First-principles data

NaSbO2 [C2/c], (001) surface, 6.6 Å film by TPSS (remark: doubtful: it includes the strain energy of another functional's geometry) → surface energy γ 0.41 J m⁻²
La₃SnB (210) surface [Pm3̄m] by r2SCAN+rVV10 → surface energy γ 1.06 J m⁻²
Zr₃CN (0001) surface [R3̄], 21.1 Å thick film by PBE (remark: doubtful: it includes the strain energy of another functional's geometry) → surface energy γ 2.93 J m⁻²
BaNi12Be6 [R-3m], (21-31) surface, no spin by r2SCAN → surface energy γ 1.97 J m⁻²